DFT results

r²SCAN+rVV10 gives TaMo3Te8 [No. 44] a unit cell volume (Z = 2) of 626.5 Å³ and a volume per atom of 26.10 Å³.
r²SCAN gives MgTa2B6 [No. 166] a unit cell volume (hexagonal axes) of 244.6 Å³ and a number of formula units Z of 3.
PBEsol gives CsAgSiF6 [P312] a volume of the unit cell (9 atoms) of 170.1 Å³.
r²SCAN predicts that Y3Si2O6Cl5 [No. 12] has a unit cell volume (64 atoms) of 1242 Å³.
r²SCAN predicts that Mg3CuO4 [No. 65] has a cell volume V of 149.8 Å³ and a number of atoms in the cell of 16.
PBEsol gives TbHgTl5Pb [Immm] a volume of the conventional unit cell of 428.2 Å³ and a number of formula units Z of 2.
r²SCAN predicts that KLi2As [No. 59] has a volume of the conventional unit cell (Z = 2) of 186.0 Å³.
r²SCAN gives YRh4Ge6 [No. 121] a conventional cell volume of 384.1 Å³, a number of formula units Z of 2 and a volume per atom of 17.46 Å³.
Tersoff (force field) predicts that ordered Si0.5Ge0.5 [No. 8] has a cell volume of 255.3 Å³ and a number of atoms in the cell of 12.
PBEsol gives Hf2Ta3V2C7 [R3m] a unit cell volume (hexagonal axes) of 448.2 Å³ and a number of atoms in the cell of 42.
PBEsol predicts that silver(I) arsenate [No. 218] has a cell volume V of 226.3 Å³ and a number of formula units Z of 2.
r²SCAN predicts that OsSi4P4 [P1] has a conventional cell volume (9 atoms) of 151.9 Å³.
PBEsol gives Sr2TiMnO6 [No. 123] (remark: not the ground state) a unit cell volume (10 atoms) of 112.9 Å³ and a volume per atom of 11.29 Å³.
r²SCAN+rVV10 gives LaCu3Sb2 [No. 129] a cell volume V (12 atoms) of 249.0 Å³ and a volume per atom of 20.75 Å³.
r²SCAN gives Ni5Al3 [Im-3m] a cell volume V of 181.6 Å³, a number of formula units Z of 2 and a volume per atom of 11.35 Å³.
r²SCAN predicts that SrGaScS4 [No. 125] has a cell volume V of 349.0 Å³ and a number of formula units Z of 2.
PBE predicts that SmAsS [Pnma] has a cell volume of 264.5 Å³ and a number of formula units Z of 4.
PET-OMat-S (machine-learned potential) predicts that PbHg4SeTe4 [Imm2] has a volume of the unit cell (Z = 2) of 756.7 Å³.
HSE06 gives Co16FeGe7O32 [No. 8] a cell volume (Z = 2) of 1154 Å³ and a volume per atom of 10.30 Å³.
GFN1-xTB (tight binding) gives TiV3N2 [No. 74] a volume of the conventional unit cell of 248.9 Å³ and a number of atoms in the cell of 24.
r²SCAN predicts that PrNiAs2 [P21/m] has a unit cell volume (Z = 2) of 159.5 Å³.
MACE-MPA-0 (machine-learned potential) gives TiO2-II [Pbcn] a unit cell volume of 126.9 Å³ and a number of atoms in the cell of 12.
r²SCAN+U predicts that YMoO3 [No. 62] has a unit-cell volume (Z = 4) of 247.4 Å³ and a volume per atom of 12.37 Å³.
PET-OMat-S (machine-learned potential) gives Mo3Ir2NiSi3 [No. 156] a unit-cell volume (9 atoms) of 145.3 Å³ and a volume per atom of 16.14 Å³.